Formula  Space group  Case  Functional  Atomic volume [Å^3/atom]
Au(AsF6)2  P-1  -  r2SCAN+rVV10  13.0
TiGeO₄  I4̄  (001)-plane biaxial strain: +0.75%  DFT-HSE06  21.6